First-principles data

We ran r²SCAN on the (010) face of BaZr2F11 (Ibam, No. 72) (top layer half a plane of BaF, then 2 F) and found that its tensile surface stress averaged over directions is 0.1 N/m. We ran r2SCAN+rVV10 shifted to the HSE06 gap on Cs2KRuCl6 (Fm-3m, No. 225) and found that its refractive index at long wavelengths is 1.78, its electronic permittivity is 3.15, its refractive index at 589 nm is 1.91, its onset of direct absorption at 1 per μm is 2.19 eV, its theoretical onset above band gap is 0.16 eV and its onset of direct absorption at 10 per μm is 2.32 eV. We ran r²SCAN on Cs3B6H12S4Br (P6_3mc, No. 186) and found that its powder d is 0.21 pm/V, its largest d with pump and harmonic polarised alike is 0.49 pm/V and its Miller ratio is 0.029 pm/V. We ran r²SCAN on Ca8PdSn2 (C2/m) and found that its field gradient Vzz (Pd) is 1.70 ×10²¹ V/m², its field gradient's asymmetry (Pd) is 0.31, its quadrupole coupling size (Pd) is 27.1 MHz, its highest NQR line (Pd) is 7.99 MHz, its field gradient Vzz (Sn) is 5.21 ×10²¹ V/m² and its field gradient's asymmetry (Sn) is 0.89. When Bi4Ru2O11 (P-1, No. 2) is calculated with r²SCAN, the elastic constant (C45) is -2.1 GPa, the elastic constant (C46) is -12.5 GPa and the elastic constant (C56) is 0.4 GPa. We ran r2SCAN + SOC on rhombohedral chromium(III) selenide and found that its spin magnetisation is 0.68 T. We ran r²SCAN on Rb3RuF6 (P-1) and found that its energy of formation is -2.60 eV per atom. We ran r²SCAN on SrMg7Al5 (Imm2) and found that its mean Bader charge (Sr) is 1.24 e and its mean Bader charge (Al) is -1.83 e. We ran r2SCAN+rVV10 on AlNb4Te8 (R3m, No. 160) and found that its shear modulus is 28.3 GPa, its Young's modulus is 73.6 GPa, its Poisson ratio is 0.30, its density is 6.69 g/cm³, its hydrostatic bulk modulus is 61.7 GPa and its universal anisotropy index is 0.26. We ran HSE on SrEuN4 (C2, No. 5) and found that its theoretical band gap is 0.00 eV. We ran r2SCAN+rVV10 on Ga2Sn2O5 (Ccc2) and found that its net moment is 0.00 μB per atom. We ran GGA-PBEsol on MgMn2Au3 (P4/mmm, No. 123) (remark: not the ground state) and found that its lowest optical phonon at the zone centre (negative if imaginary) is 61.08 cm⁻¹. We ran r2SCAN + SOC on Ga3AsTeSe2 (Cm, No. 8) (remark: The undoped crystal's own electrons and holes change the coefficient by 10 μV/K or more up to 10¹⁸ per cm³ at 600 K and up to 10¹⁹ at 900 K, and the second set's often at heavier doping and lower temperature too. Those values, of which some even have their sign reversed, hang on the gap, and on giving electrons and holes the same relaxation time. r2SCAN usually makes a gap too narrow. HSE06 gives these bands a gap of 0.85 eV) and found that its undoped conductivity over relaxation time (best conducting, 300 K) is 0.00050 ×10¹⁸ per Ω m s, its undoped conductivity over relaxation time (best conducting, 600 K) is 0.082 ×10¹⁸ per Ω m s, its undoped conductivity over relaxation time (best conducting, 900 K) is 0.58 ×10¹⁸ per Ω m s, its undoped conductivity over relaxation time (second, 300 K) is 0.00035 ×10¹⁸ per Ω m s, its undoped conductivity over relaxation time (second, 600 K) is 0.061 ×10¹⁸ per Ω m s and its undoped conductivity over relaxation time (second, 900 K) is 0.43 ×10¹⁸ per Ω m s. We ran r²SCAN on LiInP (P-3m1, No. 164) and found that its theoretical band gap is 0.75 eV. We ran r2SCAN+rVV10 on Mo(110) on B2O3(01−11) (trigonal boria structure) (remark: this method failed a lab check: a work of adhesion's change between two substrates) and found that its work of separation is 0.76 J/m², its work of adhesion (at most twice the metal's surface energy) is 0.76 J/m² and its contact angle is 141 degrees. When (AsF5)15(COF4) (Cm) is calculated with HSE, the theoretical band gap is 5.75 eV.